{"compound": "BeCdSi2As4", "space_group": "I-4", "method": "r2SCAN", "elastic stiffness C16 [GPa]": 0.9}
{"compound": "NdCuSn", "space_group": "P63mc", "method": "r2SCAN", "average Bader volume of Nd [Å³]": 20.9, "average Bader volume of Cu [Å³]": 19.0, "average Bader volume of Sn [Å³]": 29.8}
{"compound": "SrScZrN3", "space_group": "Imm2", "method": "r2SCAN", "magnetic moment per atom [μ_B/atom]": 0.00}
{"compound": "Au3Rb2Cs", "space_group": "P4/mmm, no. 123", "method": "r2SCAN shifted to the HSE06 gap", "calculated onset–gap separation (E_onset − E_gap) [eV]": 1.20, "photon energy at which the direct absorption coefficient reaches 10 μm⁻¹ [eV]": 2.19, "direct optical absorption coefficient α at λ = 589 nm [per μm]": 5.6, "ideal solar cell efficiency for a 0.5 μm thick absorber with direct absorption only [%]": 5.2}
{"compound": "Mn3K2Br2Cl6", "space_group": "R-3m, no. 166", "method": "r2SCAN+U+rVV10", "largest spin magnetic moment in an atom-centered sphere [Bohr magnetons]": 4.50}
{"compound": "β-AlIn0.25Ga0.75O3–β-Ga2O3 heterointerface, pseudomorphic on β-AlIn0.25Ga0.75O3(001)", "method": "a dielectric-dependent hybrid+SOC", "remark": "this method failed a lab check: barrier for holes", "valence band offset ΔE_v (positive if lower in the second layer) [eV]": -0.135}
{"compound": "Fe6ZrGe4", "space_group": "R-3m, no. 166", "method": "r2SCAN", "modulus of rigidity [GPa]": 61.1, "modulus of elasticity [GPa]": 161, "Poisson's ratio ν": 0.32, "calculated density [g/cm^3]": 7.92, "K [GPa]": 148, "universal anisotropy index (5G_V/G_R + K_V/K_R − 6)": 3.1}
{"compound": "TiPbSbO6", "space_group": "P-31c, no. 163", "method": "HSE06", "calculated VBM–CBM gap [eV]": 0.00}
{"compound": "ZnPt2Rh", "space_group": "Cmmm, no. 65", "system": "-4.5% isotropic strain within the (001) plane", "method": "rev-vdW-DF2", "frequency of the lowest Γ-point optical mode (negative values denote imaginary frequencies) [cm⁻¹]": 65.29}
{"compound": "TaMnRuRh", "space_group": "F-43m", "system": "(111) surface, ending in Rh over Ta", "method": "r2SCAN", "E_vac − E_F [eV]": 4.39}
{"compound": "IrCr2B2", "space_group": "Pnnm, no. 58", "method": "r2SCAN", "remark": "metallic, and in good metals electrons carry most of the heat", "ratio of bulk modulus to shear modulus": 1.57, "compressional wave velocity [km/s]": 6.37, "sound velocity v_T (shear mode) [km/s]": 3.74, "Debye sound velocity v_D [km/s]": 4.14, "Debye temperature [K]": 569, "κ_ph,min [W/(m K)]": 1.6}
{"compound": "ZnLiCa2Ba2", "space_group": "Amm2, no. 38", "method": "PET-OMat-S (machine-learned potential)", "Voigt–Reuss–Hill shear modulus [GPa]": 8.92, "VRH Young's modulus [GPa]": 22.13, "ν_VRH": 0.240, "isotropic aggregate V_P [km/s]": 3.004, "isotropic aggregate V_S [km/s]": 1.757, "Debye temperature derived from elastic moduli [K]": 168.4}
{"compound": "double perovskite Ba2NaIO6", "system": "mobile holes (h⁺)", "method": "r2SCAN+SOC", "Seebeck coefficient S at T = 900 K and doping concentration 1e+18 cm⁻³ [uV/K]": 863, "Seebeck coefficient S at T = 900 K and doping concentration 1e+19 cm⁻³ [uV/K]": 664, "Seebeck coefficient S at T = 900 K and doping concentration 1e+20 cm⁻³ [uV/K]": 466, "Seebeck coefficient S at T = 900 K and doping concentration 1e+21 cm⁻³ [uV/K]": 267}
{"compound": "ZnAu3Sb2", "space_group": "I4/mmm, no. 139", "method": "r2SCAN", "average Bader volume of Au [Å³]": 24.3, "average Bader volume of Zn [Å³]": 14.5, "average Bader volume of Sb [Å³]": 21.9}
{"compound": "Ta2AcCsO7", "space_group": "P4/mmm, no. 123", "method": "r2SCAN", "cesium electric field gradient (V_zz) [×10²¹ V/m²]": 2.31, "η_Q(Cs)": 0.00, "abs(C_Q) for Cs [MHz]": 0.192, "highest nuclear quadrupole resonance frequency of cesium [MHz]": 0.041, "actinium electric field gradient (V_zz) [×10²¹ V/m²]": 7.54, "η_Q(Ac)": 0.00}
{"compound": "CuTiSiAs (001)", "space_group": "P4/nmm, no. 129", "method": "r2SCAN", "surface energy [J m-2]": 1.33}
{"compound": "Si3As4", "space_group": "P-43m", "method": "r2SCAN", "highest thickness-shear piezoelectric coupling K² [%]": 0.7, "highest transverse thin-film piezoelectric coefficient e_31,f [C/m²]": 0.23, "max. energy harvesting FoM [GPa]": 0.43}
{"compound": "Ni2Y2O7", "space_group": "Fd-3m, no. 227", "method": "r2SCAN+U", "modulus of rigidity [GPa]": 117, "modulus of elasticity [GPa]": 295, "Poisson's ratio ν": 0.26, "calculated density [g/cm^3]": 5.73, "K [GPa]": 207, "universal anisotropy index (5G_V/G_R + K_V/K_R − 6)": 0.06}
{"compound": "As2O2Se", "space_group": "P1", "method": "r2SCAN+rVV10", "calculated density [g/cm^3]": 4.32, "ΔE vs. competing phases [meV atom⁻¹]": 17, "cohesive energy (E_coh) [eV atom⁻¹]": 3.80}
{"compound": "TiMg2O4", "space_group": "P4122, no. 91", "system": "native O interstitial (O_i)", "method": "HSE06", "remark": "further charges may be stable", "charge-state transition level (0/+1) referenced to the VBM [eV]": 1.41, "charge-state transition level (0/+1) under the CBM [eV]": 3.82, "charge-state transition level (-2/0) referenced to the VBM [eV]": 3.64, "charge-state transition level (-2/0) under the CBM [eV]": 1.59}
{"compound": "CuAgPtHf", "space_group": "I-4m2, no. 119", "method": "PBEsol", "elastic stiffness coefficient c13 [GPa]": 157.1, "elastic stiffness coefficient c33 [GPa]": 250.9, "elastic stiffness coefficient c44 [GPa]": 79.08, "isotropically averaged Drude plasma energy [eV]": 3.258, "basal-plane Drude plasma energy ħω_p [eV]": 3.660, "c-axis Drude plasma frequency [eV]": 2.249}
{"compound": "interface between C49-TiSi2 and In2AsP(110)", "method": "r2SCAN with HSE06 band edges", "remark": "this method failed a lab check: a barrier's change between two contacts on one III–V crystal; this method failed a lab check: a barrier's change between two nitrides or other such compounds on Si or Ge", "E_c − E_F at the interface [eV]": 0.00127, "E_F − E_v at the interface [eV]": 0.750}
{"compound": "LaRhAl4Ge2", "space_group": "P4/mmm", "method": "r2SCAN", "density of states at the Fermi level [per eV per atom]": 0.28}
{"compound": "Gd3Co2Ge3", "space_group": "Cmcm", "method": "r2SCAN", "average Gd Bader charge [e]": 1.44, "average Co Bader charge [e]": -0.44, "average Ge Bader charge [e]": -1.15}